| crystal | space group | method | remark | result |
|---|---|---|---|---|
| rhombohedral NbNi4 | R-3m | GGA-PBEsol | - | unit cell volume (hexagonal axes, Z = 3) 179.5 Å³; volume per atom 11.96 Å³ |
| monoclinic CaAg2P | Cm | rev-vdW-DF2 | - | unit cell volume 176.5 Å³; number of atoms in the cell 8; volume per atom 22.07 Å³ |
| Ca2Sc2CBi2 | I4/mmm | r2SCAN meta-GGA | - | unit cell volume (Z = 2) 341.0 Å³; volume per atom 24.36 Å³ |
| YRuGa5 | P4/mmm | MACE-MPA-0 (machine-learned potential) | - | unit cell volume (Z = 1) 132.3 Å³ |
| monoclinic TiMn8Ni9Al18 | C2/m | r2SCAN meta-GGA | - | unit cell volume 928.1 Å³; number of formula units Z 2 |
| trigonal KPt2Ga2 | P-3m1 | r2SCAN meta-GGA | - | unit cell volume (5 atoms) 119.3 Å³ |
| hexagonal Hf2Ru2AsP | P-6 | DFT-LDA | - | unit cell volume (18 atoms) 269.8 Å³ |
| rhombohedral ScCuS2 | R3m | r2SCAN meta-GGA | - | unit cell volume (hexagonal axes, Z = 3) 222.3 Å³; volume per atom 18.52 Å³ |
| Gd2TiO5 | Pnma | r2SCAN meta-GGA | - | unit cell volume (Z = 4) 445.1 Å³ |
| orthorhombic Gd2Cu2Ga | Cmce | PBE+U | - | unit cell volume 412.0 Å³; number of formula units Z 4; volume per atom 20.60 Å³ |
| C15 LaMg2 | Fd-3m | r2SCAN meta-GGA | - | unit cell volume (Z = 8) 679.4 Å³ |
| demicheleite-(Cl) (bismuth sulfochloride) | - | revPBE | it relaxed far from the starting structure | unit cell volume 441.0 Å³; number of atoms in the cell 12 |
| triclinic ZnRh2O5 | P-1 | r2SCAN meta-GGA | - | unit cell volume (Z = 2) 184.3 Å³ |
| rhombohedral Mg2AgAu4Al | R-3m | r2SCAN meta-GGA | - | unit cell volume (hexagonal axes, Z = 3) 409.0 Å³ |
| V3MoO6 | R3 | HSE06 hybrid DFT | - | unit cell volume (hexagonal axes, Z = 3) 312.0 Å³ |
| Ga2AlBAs4 | P3m1 | DFT-LDA | - | unit cell volume (8 atoms) 159.7 Å³ |
| tetragonal Cr2Os3O10 | P4_2/mnm | r2SCAN+U | - | unit cell volume 315.0 Å³; number of formula units Z 2; volume per atom 10.50 Å³ |
| tetragonal YGaSnSi | P4/mmm | r2SCAN meta-GGA | - | unit cell volume 169.1 Å³; number of atoms in the cell 8; volume per atom 21.14 Å³ |
| hexagonal BaAu5 | P6/mmm | r2SCAN meta-GGA | - | unit cell volume 133.5 Å³; number of atoms in the cell 6 |
| rhombohedral BaCdPCl | R3m | r2SCAN meta-GGA | - | unit cell volume (hexagonal axes) 361.6 Å³; number of atoms in the cell 12; volume per atom 30.13 Å³ |
| orthorhombic CuGaSiSe4 | Aem2 | r2SCAN meta-GGA | - | unit cell volume (28 atoms) 654.0 Å³ |
| tetragonal Ca5OSe4 | I4/mmm | SevenNet-l3i5 (machine-learned potential) | - | unit cell volume 488.5 Å³; number of formula units Z 2 |
| tetragonal TiVMnFe | P4mm | GGA-PBEsol | - | unit cell volume 47.60 Å³; number of formula units Z 1 |
| monoclinic Tl2Ca11Co3(SeO3)16 | C2 | r2SCAN+U | - | unit cell volume 2680 Å³; number of atoms in the cell 160 |
| fluorite-type MgF2 | Fm-3m | r2SCAN meta-GGA | - | unit cell volume 119.3 Å³; number of formula units Z 4 |
| monoclinic In6Te4SeS | Cm | PBE+D3(BJ) | - | unit cell volume (Z = 2) 695.1 Å³ |
| orthorhombic Mg3S2Se | Immm | MACE-MPA-0 (machine-learned potential) | - | unit cell volume (12 atoms) 224.9 Å³ |
| Mg26PdSe27 | Fm-3m | B3LYP | - | unit cell volume (Z = 4) 4551 Å³; volume per atom 21.07 Å³ |
| double perovskite cesium sodium bismuth chloride | - | HSE06+D3 | - | unit cell volume 1243 Å³; number of formula units Z 4 |
| hexagonal TiMo2C3 | P6_3/mmc | r2SCAN meta-GGA | - | unit cell volume (12 atoms) 121.9 Å³ |
| monoclinic YbTi8O6 | P2/m | r2SCAN meta-GGA | - | unit cell volume (15 atoms) 191.5 Å³ |
| rhombohedral AgGeCl3 | R3c | r2SCAN+rVV10 | - | unit cell volume (hexagonal axes) 796.2 Å³; number of atoms in the cell 30; volume per atom 26.54 Å³ |